Calculated properties

- ZnInGaTeS3 [P1, No. 1]: r2SCAN+rVV10 and r2SCAN (remark: signs depend on the cell's orientation) piezoelectric matrix element d31 (strain-charge form) 2.2 pC/N, piezoelectric matrix element d32 (strain-charge form) -2.4 pC/N, piezoelectric matrix element d33 (strain-charge form) 0.3 pC/N, piezoelectric matrix element d34 (strain-charge form) 1.5 pC/N, piezoelectric matrix element d35 (strain-charge form) 3.1 pC/N, piezoelectric matrix element d36 (strain-charge form) -7.6 pC/N